First-principles data

orthorhombic CaMg₃ (Cmcm, orthorhombic) by r2SCAN meta-GGA => average QTAIM charge of Ca 1.22 e, average QTAIM charge of Mg -0.41 e
hexagonal Ca₃CoGa₃Ge₂ (P-62m, hexagonal) by r2SCAN meta-GGA => average QTAIM charge of Ca 1.33 e, average QTAIM charge of Co -0.55 e, average QTAIM charge of Ga -0.26 e, average QTAIM charge of Ge -1.32 e
trigonal K₃TlCr₂O₈ (P-3m1, trigonal) by r2SCAN meta-GGA => average QTAIM charge of K 0.89 e, average QTAIM charge of Tl 0.84 e, average QTAIM charge of Cr 2.16 e, average QTAIM charge of O -0.98 e
orthorhombic Nb₂Cr₃Si₃ (Amm2, orthorhombic) by r2SCAN meta-GGA => average QTAIM charge of Nb 0.79 e, average QTAIM charge of Cr 0.52 e, average QTAIM charge of Si -1.04 e
K2InVCl6 (P-1) by r2SCAN+U+rVV10 => average QTAIM charge of K 0.88 e, average QTAIM charge of In 0.85 e, average QTAIM charge of V 1.76 e, average QTAIM charge of Cl -0.73 e
MnPa2MoO8 (I-4m2) by r2SCAN+U => average QTAIM charge of Mn 1.60 e, average QTAIM charge of Pa 2.98 e, average QTAIM charge of Mo 2.36 e, average QTAIM charge of O -1.24 e
triclinic Ca₄ZrTi₃Si₄O₂₀ (P-1, triclinic) by r2SCAN meta-GGA => average QTAIM charge of Ca 1.64 e, average QTAIM charge of Zr 2.72 e, average QTAIM charge of Ti 2.40 e, average QTAIM charge of Si 3.31 e, average QTAIM charge of O -1.49 e
LaPtSi (P-6m2) by r2SCAN meta-GGA => average QTAIM charge of La 1.65 e, average QTAIM charge of Pt -1.73 e, average QTAIM charge of Si 0.08 e
monoclinic NiFe₂I₈ (C2/m, monoclinic) by r2SCAN+U+rVV10 => average QTAIM charge of Ni 0.80 e, average QTAIM charge of Fe 1.13 e, average QTAIM charge of I -0.38 e
MgNiAu6 (P4/mmm) by r2SCAN meta-GGA => average QTAIM charge of Mg 1.65 e, average QTAIM charge of Ni 0.35 e, average QTAIM charge of Au -0.33 e
Y4Pd3Ag (Pmm2) by r2SCAN meta-GGA => average QTAIM charge of Y 1.64 e, average QTAIM charge of Pd -1.70 e, average QTAIM charge of Ag -1.44 e
LiPd2Pb (Fm-3m) by r2SCAN meta-GGA => average QTAIM charge of Li 0.86 e, average QTAIM charge of Pd -0.57 e, average QTAIM charge of Pb 0.27 e
orthorhombic NiRhIr₂ (Pmm2, orthorhombic) by r2SCAN meta-GGA => average QTAIM charge of Ni 0.27 e, average QTAIM charge of Rh -0.02 e, average QTAIM charge of Ir -0.12 e
ThCr2Si2-type BaPd2As2 (I4/mmm) by r2SCAN meta-GGA => average QTAIM charge of Ba 1.30 e, average QTAIM charge of Pd -0.27 e, average QTAIM charge of As -0.38 e
monoclinic C₁₀H₁₄N₂O₆S₂ (P2₁/c, monoclinic) by r2SCAN+rVV10 => average QTAIM charge of C -0.05 e, average QTAIM charge of H 0.33 e, average QTAIM charge of O -1.41 e, average QTAIM charge of N -1.21 e, average QTAIM charge of S 3.39 e
C11H9BrN2O2 (P-1) by r2SCAN+rVV10 => average QTAIM charge of C 0.32 e, average QTAIM charge of H 0.19 e, average QTAIM charge of O -1.22 e, average QTAIM charge of N -1.33 e, average QTAIM charge of Br -0.11 e
Ti2Ta2C3 (C2/m) by r2SCAN meta-GGA => average QTAIM charge of Ti 1.48 e, average QTAIM charge of Ta 1.59 e, average QTAIM charge of C -2.05 e
Sc3BBi (Cmmm) by r2SCAN meta-GGA => average QTAIM charge of Sc 1.44 e, average QTAIM charge of B -2.53 e, average QTAIM charge of Bi -1.77 e
orthorhombic Hf₃Nb₂B₆ (Cmmm, orthorhombic) by r2SCAN meta-GGA => average QTAIM charge of Hf 1.58 e, average QTAIM charge of Nb 0.87 e, average QTAIM charge of B -1.08 e
CuMnBr6 (C2/m) by r2SCAN+U+rVV10 => average QTAIM charge of Cu 0.82 e, average QTAIM charge of Mn 1.43 e, average QTAIM charge of Br -0.37 e
hexagonal Mg₄RhPtSn₂ (P-6m2, hexagonal) by r2SCAN meta-GGA => average QTAIM charge of Mg 1.53 e, average QTAIM charge of Rh -2.76 e, average QTAIM charge of Pt -2.79 e, average QTAIM charge of Sn -0.29 e
LaMg4Cu (P-62m) by r2SCAN meta-GGA => average QTAIM charge of La 1.01 e, average QTAIM charge of Mg 0.49 e, average QTAIM charge of Cu -2.97 e
tetragonal SrCuAlSi₂ (I-4m2, tetragonal) by r2SCAN meta-GGA => average QTAIM charge of Sr 1.34 e, average QTAIM charge of Cu -0.25 e, average QTAIM charge of Al 1.74 e, average QTAIM charge of Si -1.41 e
monoclinic Y₅CuW₈O₃₂ (C2, monoclinic) by r2SCAN meta-GGA => average QTAIM charge of Y 2.33 e, average QTAIM charge of Cu 0.95 e, average QTAIM charge of W 3.10 e, average QTAIM charge of O -1.17 e